DFT results

Crystal & Symmetry & Case & Functional & Remark & Result \\
\hline
Ag2MnTe3 & No. 15 & - & r2SCAN+rVV10 & - & magnetic moment 0.59 μB/atom \\
chalcopyrite InAlAs2 & - & single Al ↔ In site swap, charge: 0 & r2SCAN+rVV10 & - & close anti-site pair energy 0.16 eV \\
LiPd2Tl(112) surface & No. 139 & terminated by LiPd2Tl over LiPd2Tl & r2SCAN & - & outward shift δz of outer Pd atoms with respect to mid-slab -0.20 Å; outward shift δz of outer Li atoms with respect to mid-slab 0.12 Å; outward shift δz of outer Tl atoms with respect to mid-slab 0.16 Å \\
BaHfF6 & No. 67 & - & r2SCAN & - & linear strain along a (%) per 1% increase in volume 0.32; relative change in lattice constant b (%) for a volume expansion of 1% -0.25; relative change in cell parameter c (%) for a relative volume change of 1% 0.93 \\
Ta6GaAl3 & No. 38 & - & r2SCAN & - & density ρ 12.34 g cm⁻³; energy above the lowest-energy combination of other phases 22 meV/atom; atomisation energy per atom 6.40 eV per atom; DOS at the Fermi level 0.28 per eV per atom \\
V5Cr & Cmmm & - & r2SCAN & metallic, and in good metals electrons carry most of the heat & bulk modulus divided by modulus of rigidity 5.10; v_l 5.63 km/s; v_t 2.22 km/s; average acoustic velocity 2.51 km/s; T_Debye 319 K; minimum lattice contribution to the thermal conductivity 1.0 W/mK \\
Cu2PbGeS2Se2 & No. 5 & - & r2SCAN & - & average volume per atom 22.7 Å^3/atom \\
SrTa4O8 & Pmm2 & - & r2SCAN & - & average volume per atom 12.5 Å^3/atom \\
Zr5N4 & R-3m & at 5 GPa & HLE17 & - & computed band gap E_g 0.00 eV \\
YAl7N8 & No. 8 & - & r2SCAN & signs depend on the cell's orientation & ionic Pockels coefficient r11 1.26 pm/V; ionic Pockels coefficient r23 -0.32 pm/V; ionic Pockels coefficient r42 -0.32 pm/V; ionic Pockels coefficient r33 0.37 pm/V; ionic Pockels coefficient r21 -0.64 pm/V; ionic Pockels coefficient r13 0.08 pm/V \\
Pd2PtAg6 & No. 12 & - & r2SCAN & - & ρλ along the worst axis 19.1 ×10⁻¹⁶ Ω m² \\
Rb3RhF6 & No. 12 & - & HSE06 & - & computed smallest valence-to-conduction band separation at the same k-point 4.70 eV; computed band gap including spin-orbit coupling 4.59 eV; computed E_g^dir (with SOC) 4.60 eV \\
phenacite-type Ge3N4 & - & +1.2% [1-100]/[11-20] shear strain & AM05 & doubtful & directional harmonic mean hole mass ⟨1/m_h*⟩⁻¹ 5.804 m_0 \\
CsNiI3 & P63/mmc & (11-20) surface, ending in I over CsNiI, from the bulk band edges & HSE06 & - & valence band maximum below the vacuum level 6.26 eV \\
BaCu3Si & Pmma & (102) surface & r2SCAN & - & specific surface energy 0.82 J/m² \\
Tl2SrO2 & No. 164 & - & r2SCAN & - & heat of formation -1.62 eV per atom \\